{"compound": "orthorhombic NbTaTi₂HfC₅", "space_group": "Imm2, no. 44", "method": "r2SCAN", "density [g/cm³]": 9.14, "cohesive energy [eV/atom]": 7.71, "states at Fermi level [per eV per atom]": 0.271}
{"compound": "cubic GaMn₂Li", "space_group": "Fm-3m, no. 225", "method": "r2SCAN", "density [g/cm³]": 5.40, "cohesive energy [eV/atom]": 2.92, "states at Fermi level [per eV per atom]": 0.158}
{"compound": "tetragonal Sn₃CuO₄", "space_group": "P4mm, no. 99", "method": "r2SCAN+rVV10", "density [g/cm³]": 6.187, "mean distance to the nearest neighbour [Å]": 2.111, "lattice constant a [Å]": 3.797, "lattice constant c [Å]": 18.00, "mean distance from the Cu site to its 4 nearest neighbours [Å]": 1.934}
{"compound": "Co3Ni4Pt", "space_group": "Pmmm", "method": "r2SCAN", "density [g/cm³]": 11.09, "energy above competing phases [meV/atom]": 12, "cohesive energy [eV/atom]": 4.86, "states at Fermi level [per eV per atom]": 0.72}